| formula | symmetry | functional | absolute CBM offset between spin channels [eV] | vertical energy gap from the conduction band edge to the next band up [eV] | closest approach in energy of the top valence band to the next lower band around the VBM [eV] | lowest hole effective mass in any crystal direction [mₑ] | largest principal effective mass of holes [mₑ] | absolute VBM offset between spin channels [eV] |
|---|---|---|---|---|---|---|---|---|
| scheelite-type HfGeO4 | - | a calculation of effective masses (r²SCAN on HSE06's structure, without spin-orbit coupling) | 0.00 | 0.77 | 0.00 | 2.28 | 29.45 | 0.00 |
| mercury gallium telluride HgGa2Te2 | R-3m | r2SCAN | 0.00 | 0.66 | 1.08 | 0.10 | 1.04 | 0.00 |